DFT results

* ordered InSe0.75S0.25 [P6_3mc]: derived from AMSET without the carriers' screening of phonons (r2SCAN's bands fitted to HSE06's, with spin-orbit coupling), and from the phonons' Boltzmann equation (r2SCAN+rVV10) peak n-type ZT at 900 K with the lattice thermal conductivity scaled from 300 K 0.204